Computed values

Br5Cs2FU (Cm, No. 8) was studied in r²SCAN+U shifted to the HSE06 gap, where its refractive index at long wavelengths equals 1.70, its electronic permittivity equals 2.90, its refractive index at 589 nm equals 1.73, its birefringence at long wavelengths equals 0.022, its birefringence at 589 nm equals 0.023 and its Abbe number equals 31.
CH3ON5 (Cc) was studied in r²SCAN+rVV10 shifted to the HSE06 gap, where its onset of direct absorption at 1 per μm equals 4.50 eV, its calculated onset above band gap equals 0.00 eV, its onset of direct absorption at 10 per μm equals 4.62 eV, its direct absorption at 589 nm equals 0.00 per μm and its efficiency of an ideal solar cell 0.5 μm thick by direct absorption equals 0.0 %.
Within r²SCAN, BO5PrSi (P31, No. 144) is found to have a nearest neighbours (B–O) of 1.44 Å, a nearest neighbours (Si–O) of 1.60 Å and a nearest neighbours (Pr–O) of 2.41 Å.
Within r²SCAN+rVV10, Al2Br8LiTl (P-3, No. 147) is found to have an energy above hull of 5 meV/atom, a cohesive energy of 3.26 eV/atom, a density of 4.28 g/cm³ and a formation energy with spin-orbit coupling of -1.300 eV/atom.